Hf4S5Se5Zr (Cm), atomically thin sheet, 2-layer by r2SCAN+D3(BJ) (remark: doubtful) → CBM depth below vacuum 5.02 eV
MgPb2SSe2 (P3m1), (11-20) surface, 10.2 Å film by sX-LDA → CBM depth below vacuum 3.61 eV
(010)-oriented CsH4NO surface (P2_1/c), outermost layer H, subsurface N, from the bulk band edges by HSE06 → CBM depth below vacuum -0.19 eV
C10H4O4Pb (P-1), (101) surface, ending in PbO over PbH8C19O5, from the bulk band edges by HSE06 → CBM depth below vacuum 2.88 eV
(100)-oriented titanite-type CaO5Si2 surface (C2/c), outermost layer O, subsurface O and CaSi2O, from the bulk band edges by HSE06 → CBM depth below vacuum 0.85 eV
SrSeO4 (P21/c), (001) surface, 10.4 Å film by PBEsol+D3(BJ) → CBM depth below vacuum 3.49 eV
(100)-oriented rubidium auride surface (Pm-3m), outermost layer half a layer of Au, subsurface Rb, from the bulk band edges by HSE06 → CBM depth below vacuum 4.21 eV
Cs3ClBr2 (P-3m1), (10-10) surface, 17.4 Å film by vdW-DF3-opt2 → CBM depth below vacuum 1.56 eV
(10-1)-oriented β-Ge2Hg3K2S8 surface, outermost layer 2 S, subsurface 2 S and Ge, from the bulk band edges by r2SCAN+rVV10 → CBM depth below vacuum 4.03 eV
(111)-oriented O6Sc3Y surface (Ia-3), outermost layer 3 O, subsurface 6 O, from the bulk band edges by r²SCAN → CBM depth below vacuum 2.26 eV
(001)-oriented Nb2PtRuSn2 surface (I-42d), outermost layer Nb2Sn2, subsurface RuPt, from the bulk band edges by HSE06 → CBM depth below vacuum 3.73 eV
(100)-oriented β-silver metavanadate surface (Cm), outermost layer half a layer of Ag, subsurface O, from the bulk band edges by r²SCAN → CBM depth below vacuum 4.99 eV
In2S3Si (P-1), atomically thin sheet, 2-layer by MS0 → CBM depth below vacuum 2.81 eV
(101)-oriented F6FeSn surface (P-1), outermost layer F, subsurface 2 F, from the bulk band edges by r2SCAN+U → CBM depth below vacuum 5.06 eV
(001)-oriented iridium diphosphide surface (P2_1/c), outermost layer P, subsurface P and Ir, from the bulk band edges by HSE06 → CBM depth below vacuum 4.42 eV
(100)-oriented yttrium fluoroselenide surface (P2_1/m), outermost layer F, subsurface Y, from the bulk band edges by r²SCAN → CBM depth below vacuum 3.31 eV